Calculated properties

We ran PBEsol on Pd3O4 (Cmmm) and found that its unit cell volume is 171.3 Å³, its number of atoms in the cell is 14 and its volume per atom is 12.24 Å³.
We ran r2SCAN on CaIr4Ge4 (I422) and found that its unit cell volume (18 atoms) is 334.8 Å³ and its volume per atom is 18.60 Å³.
When Sr<sub>12</sub>PbBi<sub>5</sub>PtSc<sub>5</sub>O<sub>36</sub> (No. 1) is calculated with r²SCANh, the unit cell volume (Z = 1) is 817.8 Å³ and the volume per atom is 13.63 Å³.
We ran SevenNet-l3i5 (machine-learned potential) on LaRh<sub>2</sub>Si<sub>2</sub>O (No. 139) and found that its unit cell volume (Z = 2) is 198.6 Å³.
We ran r²SCAN+rVV10 on Ti<sub>4</sub>PbSiN<sub>2</sub> (No. 10) and found that its unit cell volume (Z = 1) is 110.1 Å³.
When VRuNiSi<sub>3</sub> (No. 160) is calculated with r2SCAN, the unit cell volume (hexagonal axes, 18 atoms) is 255.7 Å³ and the volume per atom is 14.21 Å³.
We ran PET-OMAD-S (machine-learned potential) on TaNbC<sub>2</sub> (No. 160) and found that its unit cell volume (hexagonal axes) is 134.1 Å³ and its number of formula units Z is 3.
We ran r2SCAN on CaOs<sub>2</sub>P<sub>2</sub> (No. 139) and found that its unit cell volume is 162.2 Å³ and its number of formula units Z is 2.
We ran r²SCAN+rVV10 on WSb<sub>2</sub> (No. 58) and found that its unit cell volume is 136.3 Å³ and its number of formula units Z is 2.
When WO<sub>3</sub> (No. 13) is calculated with r²SCAN+U, the unit cell volume (48 atoms) is 685.9 Å³.
When Pa2ReC2 (I4/mmm) is calculated with r2SCAN, the unit cell volume (10 atoms) is 162.2 Å³.
When ZnCdO<sub>2</sub> (No. 123) is calculated with SevenNet-l3i5 (machine-learned potential), the unit cell volume is 48.61 Å³, the number of formula units Z is 1 and the volume per atom is 12.15 Å³.
We ran MACE-MPA-0 (machine-learned potential) on Pt<sub>3</sub>Au<sub>2</sub>Cu (No. 164) and found that its unit cell volume (6 atoms) is 94.80 Å³.
When WS (R-3m) is calculated with r²SCAN+D4, the unit cell volume (hexagonal axes, 12 atoms) is 210.1 Å³.
When MgCdPo<sub>2</sub> (No. 160) is calculated with r²SCAN+rVV10, the unit cell volume (hexagonal axes) is 444.4 Å³ and the number of atoms in the cell is 12.
We ran PBEsol on CdSn2Se2Te (C2) and found that its unit cell volume is 320.0 Å³ and its number of formula units Z is 2.
When VCoAs (No. 62) is calculated with r2SCAN, the unit cell volume (12 atoms) is 154.4 Å³.
When Ti<sub>2</sub>AlSiGe (No. 44) is calculated with PET-OMat-S (machine-learned potential), the unit cell volume (10 atoms) is 157.2 Å³.
When CrSeBr (Amm2) is calculated with r²SCAN+rVV10, the unit cell volume is 555.4 Å³ and the number of atoms in the cell is 24.
We ran r2SCAN on Ca<sub>2</sub>Mg<sub>3</sub>Au<sub>9</sub> (No. 21) and found that its unit cell volume is 544.9 Å³ and its number of atoms in the cell is 28.
We ran LDA on Zn<sub>2</sub>Si<sub>2</sub>PAs<sub>3</sub> (No. 5) and found that its unit cell volume is 321.2 Å³ and its number of formula units Z is 2.
We ran HSE06+D3 on CsBeSbSiTe<sub>2</sub> (No. 17) and found that its unit cell volume (12 atoms) is 356.6 Å³ and its volume per atom is 29.72 Å³.
When WNF<sub>3</sub> (No. 44) is calculated with r²SCAN+U+rVV10, the unit cell volume (10 atoms) is 130.0 Å³.
We ran SevenNet-0 (machine-learned potential) on In<sub>2</sub>GaAl<sub>3</sub>N<sub>6</sub> (No. 8) and found that its unit cell volume (Z = 2) is 299.0 Å³.